Computed values

crystal & theory & work of separation [J/m²] & shortest distance across [Å] & interface dipole [eV] \\
\hline
cubic LaAlO$_{3}$(100)/tetragonal SnO(001) interface & r2SCAN+rVV10 & 0.687 & 2.11 & -1.40 \\